Calculated properties

* Rb2UO4 (I4/mmm), (001) surface, on: cation: r2SCAN+U E_ads(CO) on a metal or metalloid ion -0.04 eV, E_ads(H2O) on a metal or metalloid ion -0.63 eV, cation-site adsorption energy of CO relative to that of H2O 0.59 eV